Simulation summary

1. Ga₂ZrHf [C2, #5]: PBEsol unit-cell volume 588.6 Å³, number of atoms in the cell 32, volume per atom 18.39 Å³
2. Hg₂Cd₂MgTe₅ [Imm2, #44]: PBEsol unit-cell volume 684.0 Å³, number of formula units Z 2, volume per atom 34.20 Å³
3. Li₂Mg₂Ca₃P₄ [P3̄m1, #164]: r2SCAN unit-cell volume (Z = 1) 223.2 Å³
4. perovskite barium metastannate: PBEsol unit-cell volume 70.70 Å³, number of atoms in the cell 5
5. GaInSb₂ [P3m1, #156]: PET-OMAD-S (machine-learned potential) unit-cell volume (8 atoms) 252.3 Å³
6. NaKN [C2/m, #12]: r2SCAN+rVV10 unit-cell volume 351.5 Å³, number of atoms in the cell 12
7. Mg₃PSb [Pmm2, #25]: PET-OMAD-S (machine-learned potential) unit-cell volume 124.9 Å³, number of formula units Z 1, volume per atom 24.98 Å³
8. Co3NiCu4 [Fmm2]: r2SCAN unit-cell volume 357.9 Å³, number of formula units Z 4
9. Pb₃Zr₅ [P6₃/mcm, #193]: r2SCAN unit-cell volume (Z = 2) 378.4 Å³
10. Ca₃PClI₂ [P4/mmm, #123]: r2SCANh unit-cell volume 220.2 Å³, number of formula units Z 1
11. TiAs (titanium monoarsenide) [P6₃/mmc, #194]: r2SCAN+rVV10 unit-cell volume 137.0 Å³, number of formula units Z 4, volume per atom 17.13 Å³
12. La₄O [Pm3̄m, #221]: r2SCAN unit-cell volume 140.8 Å³, number of formula units Z 1, volume per atom 28.16 Å³
13. Cs2TeI6 [Fm-3m]: SevenNet-0 (machine-learned potential) unit-cell volume (Z = 4) 1761 Å³
14. GaLaBaS₄ [P2₁/m, #11]: r2SCAN+rVV10 unit-cell volume (14 atoms) 358.4 Å³
15. Sn₂Pb₂MgTe₅ [Imm2, #44]: TM unit-cell volume 623.4 Å³, number of atoms in the cell 20, volume per atom 31.17 Å³
16. Al₂In₃BAs₆ [P3m1, #156]: PBEsol unit-cell volume 287.7 Å³, number of atoms in the cell 12, volume per atom 23.98 Å³
17. chalcopyrite BeGeAs₂: PBEsol unit-cell volume 313.1 Å³, number of formula units Z 4
18. Sn2GePb5 [P3m1]: PET-OMat-S (machine-learned potential) unit-cell volume 314.2 Å³, number of formula units Z 1
19. PdIrY₂C [P4/mmm, #123]: r2SCAN unit-cell volume 94.40 Å³, number of atoms in the cell 5
20. beta-ZrSi [Cmcm]: r2SCAN unit-cell volume 141.0 Å³, number of atoms in the cell 8
21. SbSeBr (antimony selenide bromide) [P3m1, #156]: optB86b-vdW unit-cell volume (Z = 1) 89.21 Å³
22. CuLiS [R3̄m, #166]: HSE06 unit-cell volume (hexagonal axes, 18 atoms) 263.2 Å³, volume per atom 14.62 Å³
23. Y₃N₂ [R3̄m, #166]: optB86b-vdW unit-cell volume (hexagonal axes) 273.8 Å³, number of formula units Z 3, volume per atom 18.25 Å³
24. Au₃SmLi₂ [P4/mmm, #123]: r2SCAN unit-cell volume (Z = 1) 111.4 Å³, volume per atom 18.56 Å³
25. InAl₅Y₂ [I4/mmm, #139]: PBE unit-cell volume 324.5 Å³, number of formula units Z 2
26. BiSbSe₂I₂ [Pmc2₁, #26]: PBE+D3(BJ) unit-cell volume (12 atoms) 376.0 Å³
27. Fe₃Mn₃BAs₂ [P6̄2m, #189]: r2SCAN unit-cell volume 107.2 Å³, number of formula units Z 1
28. Mg5BeAl8Si6C15 [Cmcm]: LDA unit-cell volume (140 atoms) 1467 Å³
29. Hg₂CdBeTe₄ [I4̄, #82]: TPSSh unit-cell volume 510.5 Å³, number of atoms in the cell 16
30. TiSr₆O₈ [Fm3̄m, #225]: PET-OMAD-S (machine-learned potential) unit-cell volume (Z = 4) 986.5 Å³, volume per atom 16.44 Å³
31. Ga₆HfNb [C2/m, #12]: PBE unit-cell volume 268.3 Å³, number of formula units Z 2
32. AlGa₃PAs₃ [Cm, #8]: PET-MAD-S 1.6 (machine-learned potential) unit-cell volume 355.1 Å³, number of formula units Z 2